DFT results

We ran the RPA on the bulk modulus (on r²SCAN's orbitals) on AlGeO3 (P-31m) and found that its bulk modulus in the random-phase approximation is 153 GPa. When Ti4ON4 (I4/m) is calculated with the RPA on the bulk modulus (on r²SCAN's orbitals), the bulk modulus in the random-phase approximation is 247 GPa.